Computed values

compound  space group  functional  remark  result
Sr3CaO4 (strontium calcium oxide)  Pm-3m, No. 221  HSE  -  magnetic moment 0.00 μB per formula unit
HfCoPdIn  P-43m  GGA-PBEsol  doubtful; another spin order may be lower  net magnetic moment 0.76 μB per formula unit
BO4RbSi  P31c, No. 159  GGA-PBE  -  net moment 0.00 μB/formula unit
GeNbO6Sc  Pbca, No. 61  r²SCAN  -  total spin moment 0.00 μB/formula unit
AgBiCdSe3 (silver bismuth cadmium selenide)  P3m1, No. 156  r²SCAN  -  magnetic moment 0.00 μB per formula unit
intermetallic VMn2Zn  P4/mmm, No. 123  r²SCAN  doubtful; other calculations of this phase find no net moment  total magnetization 4.32 μB per formula unit
Bi2CaMg2O12Si3  I4_1/acd, No. 142  HSE  -  net magnetic moment 0.00 μB per formula unit
CsPuS4Si  P-1, No. 2  r²SCAN+rVV10  -  magnetic moment 5.00 μB/formula unit
CsLa2O12RbTh2Ti2  P1, No. 1  r²SCAN  -  magnetic moment 0.00 μB/formula unit
AgAl3O5 (silver aluminum oxide)  P-3m1, No. 164  r²SCAN  -  total magnetic moment 0.00 μB per formula unit
Fe13Ge3 (iron germanide)  Pm-3m, No. 221  HISS  -  magnetic moment 35.80 μB per formula unit
NpPd2Si2 (neptunium palladium silicide)  I4/mmm, No. 139  PBEsol+SOC  not the ground state  magnetic moment per formula unit 3.23 μB
Be13C5N2  Cm  r²SCAN  -  total spin moment per formula unit 0.00 μB
sodium orthophosphate (Na3PO4)  Pmn2_1, No. 31  GGA-PBE  -  total magnetization 0.00 μB per formula unit
SrY2Te4 (strontium yttrium telluride)  P2/m, No. 10  r²SCAN+rVV10  -  total spin moment 0.00 μB per formula unit
Ti3Ta3P2 (titanium tantalum phosphide)  Fmm2, No. 42  GGA-PBE  -  total spin moment per formula unit 0.00 μB